Simulation summary

compound, system, method, remark, result
"amorphous O-Ge (33.3 at.% Ge, balance O)", point defect Y_Ge, HSE06 hybrid DFT, this method missed its lab check; a learned potential made the glass, standard deviation over sites of the vertical level above valence band (charge 0 to -1) 0.35 eV; standard deviation over sites of the vertical level above valence band (charge -1 to 0) 0.19 eV
amorphous InGaZnO4, Ni on Zn's site, HSE06 hybrid DFT, this method missed its lab check; a learned potential made the glass; only 3 of 6 sites gave a value, standard deviation over sites of the vertical level above valence band (charge +2 to +1) 0.47 eV